- B2PAs (P-4m2): TM unit-cell volume 49.77 Å³, number of atoms in the cell 4
- UPdGe (Pnma): r2SCAN meta-GGA unit-cell volume (Z = 4) 241.8 Å³
- CuAl3 (R-3m): EAM (force field) unit-cell volume (hexagonal axes) 172.5 Å³, number of formula units Z 3
- monoclinic Li2SnO3 (C2/c): r²SCANh unit-cell volume 471.8 Å³, number of formula units Z 8